Calculated properties

Within PET-MAD, harmonic, on a structure that the potential relaxed and DFT didn't, orthorhombic Zr2TiO6 (space group Pbcn) is found to have a ratio of the lowest phonon gap's upper edge to its lower (1 if there is no gap) by a learned potential of 1, a zero-point energy by a learned potential of 69.8 meV per atom and a vibrational entropy at 298 K by a learned potential of 161.1 J/(mol K).
triclinic BaLaNbO5 (space group P-1) was studied in PET-MAD, harmonic, on a structure that the potential relaxed and DFT didn't, where its ratio of the lowest phonon gap's upper edge to its lower (1 if there is no gap) by a learned potential equals 1.02, its zero-point energy by a learned potential equals 53.6 meV per atom and its vibrational entropy at 298 K by a learned potential equals 203.2 J/(mol K).